First-principles data

With r²SCAN, we obtain for Au2ZnGa2 (P-3m1) an ε_2^inter(0.5 eV) of 49, an ε_2^inter(0.75 eV) of 39, an ε_2^inter(1 eV) of 36, an ε_2^inter(1.25 eV) of 33, an ε_2^inter(1.5 eV) of 30 and an ε_2^inter(2 eV) of 31.
Calculations on YSc2Pt (Cmcm) with r²SCAN yield an ε_2^inter(0.5 eV) of 40, an ε_2^inter(0.75 eV) of 27, an ε_2^inter(1 eV) of 34, an ε_2^inter(1.25 eV) of 29, an ε_2^inter(1.5 eV) of 21 and an ε_2^inter(2 eV) of 15.
Calculations on ScZr6Zn2 (C2/m) with r²SCAN yield an ε_2^inter(0.5 eV) of 85, an ε_2^inter(0.75 eV) of 51, an ε_2^inter(1 eV) of 37, an ε_2^inter(1.25 eV) of 31, an ε_2^inter(1.5 eV) of 31 and an ε_2^inter(2 eV) of 23.
With r²SCAN, we obtain for AuNb3 (Pm-3n, no. 223) an ε_2^inter(0.5 eV) of 122, an ε_2^inter(0.75 eV) of 101, an ε_2^inter(1 eV) of 59, an ε_2^inter(1.25 eV) of 43, an ε_2^inter(1.5 eV) of 44 and an ε_2^inter(2 eV) of 31.
With r²SCAN, we obtain for Sc5Mg2RhPt2 (P4/mbm) an ε_2^inter(3 eV) of 10 and an ε_2^inter(5 eV) of 9.5.
Calculations on ThCaH4 (P4/mmm, no. 123) with r²SCAN yield an ε_2^inter(0.5 eV) of 14, an ε_2^inter(0.75 eV) of 22, an ε_2^inter(1 eV) of 17, an ε_2^inter(1.25 eV) of 5.2, an ε_2^inter(1.5 eV) of 3.7 and an ε_2^inter(2 eV) of 5.0.
Calculations on BiY4Se3 (Cmmm, no. 65) with r²SCAN+rVV10 yield an ε_2^inter(0.5 eV) of 53, an ε_2^inter(0.75 eV) of 27, an ε_2^inter(1 eV) of 18, an ε_2^inter(1.25 eV) of 11, an ε_2^inter(1.5 eV) of 6.3 and an ε_2^inter(2 eV) of 5.6.
With r²SCAN, we obtain for Ag4Mg6Ca (P-6m2, no. 187) an ε_2^inter(0.5 eV) of 162, an ε_2^inter(0.75 eV) of 73, an ε_2^inter(1 eV) of 32, an ε_2^inter(1.25 eV) of 18, an ε_2^inter(1.5 eV) of 12 and an ε_2^inter(2 eV) of 6.1.